Calculated properties

[DFT-HSE06] AgTa2Se2S4 (C2/m, No. 12): computed band gap = 0.00 eV
[DFT-r2SCAN] Ir-Pd-Zn compound IrPdZn5 (P4/mmm, No. 123): interband ε2 (0.5 eV) = 68, interband ε2 (0.75 eV) = 25, interband ε2 (1 eV) = 15, interband ε2 (1.25 eV) = 13, interband ε2 (1.5 eV) = 16, interband ε2 (2 eV) = 11
[DFT-r2SCAN] Sc-Zr-Pd compound ScZrPd (P4mm, No. 99): width of hyperbolic range = 0.00 eV, mean interband ε2 from 800 to 2500 nm = 43
[DFT-r2SCAN] Y-Cu-Au compound Y4Cu3Au (Pmm2, No. 25): unscreened plasma energy of free electrons = 3.52 eV, least unscreened plasma energy over polarisations = 2.88 eV, lowest plasmon = 12.33 eV, plasmonic quality −ε1/ε2 at 633 nm = 0.82, sunlight absorbed by an opaque piece = 38 %, daylight through a 10 nm film = 41 %
[r²SCAN+U] FrNiAlF6 (Imma) (remark: without LO-TO splitting): top optical phonon = 617 cm-1
[DFT-r2SCAN] Mg2ZnCdPt2O8 (Imm2, No. 44), +0.5% strain applied along the [010] axis: static permittivity = 9.8
[DFT-r2SCAN] Ba3Ga10GeO20 (C2/m, No. 12), (010) surface plane, outermost layer 2 O, subsurface 2 Ga, from the bulk band edges: surface electron affinity = 3.90 eV
[r²SCAN+rVV10] Cu2SiTe4 (P-42m, No. 111): interband ε2 (3 eV) = 5.7, interband ε2 (5 eV) = 9.1
[DFT-r2SCAN] Ti4CN3 (R-3m, No. 166): volume = 9.6 Å³/atom
[r²SCAN with HSE06 band edges] SrB2S4 (P2_1/c, No. 14), vacant strontium site (Va_Sr), growth conditions most conducive to defect formation: formation energy with Fermi level in mid gap = -0.12 eV
[DFT-r2SCAN] La2CuN3 (lanthanum copper nitride) (Immm, No. 71): density = 7.056 g/cm³, mean distance to the nearest neighbour = 2.138 Å, lattice constant a = 3.647 Å, lattice constant b = 3.925 Å, lattice constant c = 12.61 Å, mean distance from the Cu site to its 4 nearest neighbours = 1.973 Å
[r²SCAN + spin-orbit coupling] chalcopyrite InGaP2, free carriers (electrons): highest power factor over relaxation time (300 K) = 23 ×10¹⁰ W/(m K² s), highest power factor over relaxation time (600 K) = 73 ×10¹⁰ W/(m K² s), highest power factor over relaxation time (900 K) = 130 ×10¹⁰ W/(m K² s)
[DFT-r2SCAN] Y4CoNi3 (Pmm2): states at the Fermi level = 0.72 per eV per atom
[r²SCAN with HSE06 band edges] La2W2O9 (P-1), W vacancy, site 2i at 0.22 0.94 0.27: unpaired electrons (charge +1) = 1, unpaired electrons (charge -1) = 1, unpaired electrons (charge -2) = 2, unpaired electrons (charge -3) = 1, unpaired electrons (charge -4) = 0.00, unpaired electrons (charge -6) = 0.00
[r²SCAN+rVV10 and r²SCAN] Cu2MgSiTe3S (Cm): largest longitudinal e = 0.17 C/m², largest longitudinal d = 2.9 pC/N, largest shear d = 5.9 pC/N, size of hydrostatic d = 1.1 pC/N, largest longitudinal g = 31.0 mV m/N, largest thickness coupling k2 = 0.3 %
[r²SCAN + spin-orbit coupling] Rb2PdI2Br4 (I4/mmm, No. 139) (remark: The undoped crystal's own electrons and holes change the coefficient by 10 μV/K or more up to 10¹⁸ per cm³ at 300 K, up to 10¹⁹ at 600 K and up to 10²⁰ at 900 K, and the second set's often at heavier doping and lower temperature too. Those values, of which some even have their sign reversed, hang on the gap, and on giving electrons and holes the same relaxation time. r2SCAN usually makes a gap too narrow. HSE06 gives these bands a gap of 0.85 eV): undoped Seebeck coefficient (a, 600 K) = 95 μV/K, undoped Seebeck coefficient (a, 900 K) = 112 μV/K, undoped Seebeck coefficient (c, 300 K) = -554 μV/K, undoped Seebeck coefficient (c, 600 K) = -354 μV/K, undoped Seebeck coefficient (c, 900 K) = -290 μV/K
[DFT-r2SCAN] A15 Mo3Ir, under 7.5 GPa: lowest optical phonon at the zone centre (negative if imaginary) = 90.55 cm⁻¹
[DFT-r2SCAN] Ba-Ir-Ga compound BaIr6Ga12 (R-3m, No. 166): electrons per atom (filled shells, Ga 4p) = 2.1, band centre from the Fermi level (filled shells, Ga 4p) = -3.85 eV
[DFT-r2SCAN] ZrCuGeAs (P4/nmm, No. 129): resistivity at 300 K (a) = 13 μΩ cm, resistivity at 300 K (c) = 53 μΩ cm
[DFT-r2SCAN] Zr-Ru-Co compound Zr4RuCo (I422, No. 97): density of states within about 0.2 eV of the Fermi level = 0.868 states/eV per atom
[EAM (force field)] Ta-Mo compound Ta3Mo5 (P-4m2, No. 115): bulk modulus = 244 GPa
[WC] Pb3Cd2S3Te2 (R3m, No. 160) (remark: doubtful: it includes the strain energy of another functional's geometry): energy of formation = -0.48 eV/atom
[DFT-HSE06] Ca3P4O13 (C2/c, No. 15): computed band gap = 7.23 eV
[DFT-r2SCAN] BaMg3(P2O7)2 (P21/c): rms displacement along one axis at 0 K (Ba) = 0.037 Å, rms displacement along one axis at 0 K (Mg) = 0.052 Å, rms displacement along one axis at 0 K (P) = 0.040 Å, rms displacement along one axis at 0 K (O) = 0.056 Å